Sr2CoPdO5 (Cmc21)
functional: r²SCAN+U
minimum Co–O interatomic distance: 1.88 Å
minimum Pd–O interatomic distance: 2.04 Å
minimum Sr–O interatomic distance: 2.44 Å

MgMnPt2 (P4/mmm, no. 123)
functional: r2SCAN
minimum Mn–Pt interatomic distance: 2.71 Å
minimum Mg–Pt interatomic distance: 2.75 Å

Li6H5F (C2/m, no. 12)
functional: r2SCAN
minimum Li–F interatomic distance: 1.99 Å
minimum Li–H interatomic distance: 2.00 Å

RbCuBeSe2 (Cmme, no. 67)
functional: r2SCAN
minimum Be–Se interatomic distance: 2.28 Å
minimum Cu–Se interatomic distance: 2.28 Å
minimum Rb–Se interatomic distance: 3.54 Å

C10H10N4 (P-1)
functional: r²SCAN+rVV10
minimum H–N interatomic distance: 1.02 Å
minimum C–H interatomic distance: 1.08 Å
minimum C–N interatomic distance: 1.33 Å
distance between nearest carbon atoms: 1.38 Å

Ta2Ru5SnB2 (P4/mbm)
functional: r2SCAN
minimum Ru–B interatomic distance: 2.16 Å
minimum Ru–Sn interatomic distance: 2.65 Å
minimum Ta–B interatomic distance: 2.68 Å

Pt5Cu6 (P1, no. 1)
functional: r2SCAN
minimum Pt–Cu interatomic distance: 2.58 Å
distance between nearest copper atoms: 2.63 Å
distance between nearest platinum atoms: 2.63 Å

SrHg3 (P63/mmc)
functional: r2SCAN
distance between nearest mercury atoms: 3.18 Å
minimum Sr–Hg interatomic distance: 3.36 Å

YAg2InO4 (P-3m1, no. 164)
functional: r2SCAN
minimum Ag–O interatomic distance: 2.06 Å
minimum In–O interatomic distance: 2.21 Å
minimum Y–O interatomic distance: 2.25 Å

Sr2NdPaS6 (P21/c, no. 14)
functional: r²SCAN+rVV10
minimum Pa–S interatomic distance: 2.62 Å
minimum Nd–S interatomic distance: 2.80 Å
minimum Sr–S interatomic distance: 2.97 Å

Hf4GeN2 (Cmcm, no. 63)
functional: r2SCAN
minimum Hf–N interatomic distance: 2.20 Å
minimum Hf–Ge interatomic distance: 2.63 Å

Y5Zn2Te2 (Cmce, no. 64)
functional: r²SCAN+rVV10
distance between nearest zinc atoms: 2.77 Å
minimum Y–Zn interatomic distance: 3.00 Å
minimum Y–Te interatomic distance: 3.16 Å